CaAl2Te4 (P4/nbm, No. 125), H_i, growth conditions most conducive to defect formation; r²SCAN+rVV10 with HSE06 band edges; defect formation energy at the valence band maximum (q = +1) 0.89 eV; defect formation energy at the valence band maximum (q = -1) 3.29 eV
Sc3GaO6 (R-3), Mg on Sc's site, in the growth that favours it most; r²SCAN with HSE06 band edges (remark: further charges may be stable); defect formation energy at the valence band maximum (q = +1) 1.47 eV; defect formation energy at the valence band maximum (q = 0) 2.16 eV; defect formation energy at the valence band maximum (q = -1) 3.23 eV
Mg2ZnS3 (Cc), N on S's site, site 4a at 0.38 0.24 0.62, in the growth that favours it most; r²SCAN with HSE06 band edges (remark: further charges may be stable); defect formation energy at the valence band maximum (q = +3) 1.88 eV; defect formation energy at the valence band maximum (q = +2) 2.17 eV; defect formation energy at the valence band maximum (q = +1) 2.49 eV; defect formation energy at the valence band maximum (q = 0) 2.80 eV; defect formation energy at the valence band maximum (q = -1) 3.85 eV
Sr2TiO(PO4)2 (Cc, No. 9), Ho_Sr, Wyckoff site 4a, (x, y, z) = (0, 0.38, 0.5), atomic chemical potentials minimizing the defect formation energy; r²SCAN with HSE06 band edges (remark: further charges may be stable); defect formation energy at the valence band maximum (q = +1) -2.90 eV; defect formation energy at the valence band maximum (q = 0) 0.55 eV